Compound	Symmetry	Functional	Volume-normalized absorption cross section of a small nanosphere in water (400–700 nm) [μm²/μm³]	Volume-normalized absorption cross section of a small nanosphere in water (700–1350 nm) [μm²/μm³]
Sr3Zn2Al9	No. 71	r2SCAN	11	4.7
Sr2Au4GaAl3	No. 115	r2SCAN	24	4.0
γ-brass Ag9In4	-	r2SCAN	12	2.2
CuAgIn2	No. 44	r2SCAN	10	2.8
Ti4Co5Al	No. 123	r2SCAN	7.9	5.5
La3Mg2Zn9	No. 71	r2SCAN	16	4.4
Y5Ni2Se2	No. 64	r2SCAN	19	7.2
Hf3Au2In3	No. 189	r2SCAN	15	3.7
Sr2Ir3PdAs4	No. 115	r2SCAN	25	6.6
LaMgPt	No. 189	r2SCAN	25	5.9
La2PdAu	Amm2	r2SCAN	23	7.4
SrCa2Mg2Ga2	No. 166	r2SCAN	20	3.8
Rh4InBi12	Im-3	r2SCAN+rVV10	11	2.9
Mg2In2Ga15	R-3m	r2SCAN	5.1	1.5
Ca4Ag3Si	No. 166	r2SCAN	33	4.9
Cr2RhIr	Cmmm	r2SCAN	11	3.2